{"compound": "SbCoF6", "space_group": "#148", "method": "hybrid DFT (HSE06)", "remark": "other calculations of this phase find no net moment", "total magnetic moment per formula unit [μB]": 2.0}
{"compound": "AlSeI", "space_group": "#29", "method": "HSE06+D3", "total magnetic moment per formula unit [μB]": 0.00}
{"compound": "CuAs2O6", "space_group": "#12", "method": "DFT (r2SCAN)", "total magnetic moment per formula unit [μB]": 0.00}
{"compound": "V2W2O11", "space_group": "#62", "method": "DFT (r2SCAN)", "total magnetic moment per formula unit [μB]": 0.00}
{"compound": "Rb2K2ZrPo4", "space_group": "#19", "method": "r2SCAN+rVV10", "total magnetic moment per formula unit [μB]": 0.00}
{"compound": "Ba2ZnSb2", "space_group": "#72", "method": "r2SCANh", "total magnetic moment per formula unit [μB]": 0.00}
{"compound": "Sc4Te4Se", "space_group": "C2/m", "method": "DFT (r2SCAN)", "total magnetic moment per formula unit [μB]": 0.00}
{"compound": "Mn2SeTe", "space_group": "#59", "method": "DFT-PBEsol", "remark": "not the ground state", "total magnetic moment per formula unit [μB]": 8.59}